Computed values

Calculations on Ta4V3 (#191) with HSE (remark: doubtful: the k-mesh, or the interpolation on it, may be too coarse) yield a DOS within ~0.4 eV of EF of 0.694 states/eV per atom.
With r²SCAN+U, we obtain for ErCu(TeO3)2Br (#14) a nearest-neighbour Te–O distance of 1.87 Å, a nearest-neighbour Cu–O distance of 1.90 Å, a nearest-neighbour Er–O distance of 2.28 Å and a nearest-neighbour Cu–Br distance of 2.92 Å.
Calculations on MnNiO2 (#65) with PBEsol+DMFT yield a calculated band gap of 3.3 eV.
With r²SCAN, we obtain for Ga4SiO8 (C2/m) an E_f of -2.2 eV/atom.
With r²SCAN, we obtain for Zn2Ti3O8 (#12) a shear modulus of elasticity of 52.3 GPa, an E of 141 GPa, a Poisson's ratio of 0.35, a ρ of 4.63 g cm⁻³, a bulk modulus of elasticity of 150 GPa and a universal anisotropy of 3.4. In experiments on ZnTi1.5O4 (alloy, spinel, Fd-3m), the density is 4.52 g/cm³ (X-ray density).
With HSE, we obtain for K3Ir(CN)6 (#60) a calculated minimum direct band gap of 7.01 eV, a calculated band gap including spin-orbit coupling of 6.73 eV and a calculated spin-orbit-corrected direct band-gap energy of 6.73 eV.
Calculations on Fe3CoAl4 (#1) with r²SCAN yield a ρ of 5.52 g cm⁻³, a signed distance to the hull of all other phases (positive above) of 92 meV per atom, a cohesive energy per atom of 4.36 eV/atom and a total DOS at the Fermi energy of 0.52 per eV per atom.
With r²SCAN, we obtain for NiPtSi2 (P21/m) a temperature coefficient of resistivity at 300 K of 0.38 % per K, an electrical resistivity at 77 K of 3.0 μΩ-cm, a 8 nm wire resistivity at 300 K along the best of three axes of 32 μΩ-cm, a 300 K current-weighted mean free path of conduction electrons of 7.3 nm, a Drude momentum relaxation time at 300 K of 10 fs and a carrier thermal conductivity at 300 K according to the Wiedemann–Franz law of 34 W/(m K).
With HSE, we obtain for the F_S defect in Cu2ZnSnSe3S (#1) a (-/+) CTL above the VBM of 0.66 eV and a (-/+) CTL below the CBM of 0.24 eV.
With PET-OMat-S (machine-learned potential), we obtain for Sn (tin) (#194) a bulk modulus K of 35 GPa. When Sn (I41/amd) is measured, the bulk modulus is 53 GPa.
With r²SCANh, we obtain for Ba3As2P4N8O6 (#2) (-1.2% [001] uniaxial strain) a calculated band gap of 5.3 eV.
Calculations on La3Ru2B2N3 (#139) with r²SCAN yield an E_f of -1.1 eV/atom.
With r²SCAN, we obtain for ScRh3B2 (#191) a plasma frequency ωp of 3.98 eV, a r.m.s. Fermi speed of 5.09 ×10⁵ m/s, an ωp,min of 3.56 eV and a ħω_p (max) of 4.70 eV.
Calculations on La3NiPt (#11) with r²SCAN yield a 5d orbital population per La atom (occupied states) of 2.2, a barycentre of the filled part of the La 5d band referenced to the Fermi energy of -1.83 eV, a 4f orbital population per La atom (occupied states) of 0.2, a barycentre of the filled part of the La 4f band referenced to the Fermi energy of -1.82 eV, a 3d orbital population per Ni atom (occupied states) of 8.9 and a barycentre of the filled part of the Ni 3d band referenced to the Fermi energy of -1.88 eV.
With r²SCAN, we obtain for Mg7Ni2In2 (Immm) a Ni 3d PDOS at EF (states/eV/Ni atom) of 0.33, an In 5s PDOS at EF (states/eV/In atom) of 0.047 and an In 5p PDOS at EF (states/eV/In atom) of 0.43.
Calculations on the Cl_S defect in perovskite barium zirconium sulfide (#62) (4c site (0.5, 0.25, 0.56), most favorable growth conditions for this defect) with r²SCAN+rVV10 with HSE06 band edges yield a formation energy ΔEf with the Fermi level at the center of the bandgap of -0.49 eV.
With r²SCAN, we obtain for U3Si (triuranium silicide) (#194) a net magnetic moment μ of 0.0 μB per atom.
Calculations on a GaS/In2Se3-oct van der Waals heterostructure with r²SCAN+rVV10 with HSE06 band edges yield an Ec(GaS) - Ec(In2Se3-oct) of 1.80 eV.
Calculations on Pt substituting for Au in NiAu2 (I4/mmm) (1 in 18) with r²SCAN yield a DOS within ~0.4 eV of EF of 0.819 states/eV per atom and a largest on-site spin moment of 0.781 Bohr magnetons.
Calculations on ordered CuBSe1.5S0.5 (#5) with r²SCAN yield a ρ of 5.37 g cm⁻³, a signed distance to the hull of all other phases (positive above) of 43 meV per atom and a cohesive energy per atom of 4.08 eV/atom.
With GGA-PBEsol, we obtain for Pt10SnPb (#47) (m/n superlattice, m = 1, n = 1) a DOS within ~0.4 eV of EF of 0.836 states/eV per atom.
Calculations on MnPd4Au3 (#139) with GGA-PBEsol yield a 300 K current-weighted mean free path of conduction electrons of 41 nm and a transport spin polarization P (majority minus minority) of 56 %.
With rSCAN, we obtain for a two-dimensional (2D) nanosheet of SiSe2 (silicon diselenide) (#115) (layer number N = 1) a harmonic mean of the directional hole effective masses of 0.522 m_0.
With HSE, we obtain for CaCuBi (#62) (remark: doubtful: it includes the strain energy of another functional's geometry) an E_f of -0.6 eV/atom.